DFT results

| Compound | Symmetry | Method | Unit-cell volume (hexagonal axes, Z = 3) [Å³] |
|---|---|---|---|
| SbGa3O6 | R3 | SevenNet-l3i5+D3(BJ) (machine-learned potential) | 330.8 |